Within DFT (r2SCAN), MnBiS₂Cl in Pnma is found to have a net moment per formula unit of 0.00 μB. Tc₃Nb₃Na₂Te₆ in P6̄ was studied in DFT (r2SCAN), where its net moment per formula unit equals 0.00 μB. Fe₂La₈As₉ in C2/m was studied in DFT (r2SCAN), where its net moment per formula unit equals 0.00 μB. FeCsBr₄ in Pnma was studied in r²SCAN+U+rVV10, where its net moment per formula unit equals 0.00 μB. ZnZrAs₂ in P3m1 was studied in hybrid DFT (HSE06), where its net moment per formula unit equals 0.00 μB. Au₄MnZr in C2/m was studied in DFT (r2SCAN) (remark: another spin order may be lower), where its net moment per formula unit equals 4.44 μB. Sn₅SeS₄ in Ama2 was studied in DFT (r2SCAN), where its net moment per formula unit equals 0.00 μB. Ir₂Y₄Na₃I₆ in Pm was studied in r²SCAN+rVV10, where its net moment per formula unit equals 0.00 μB.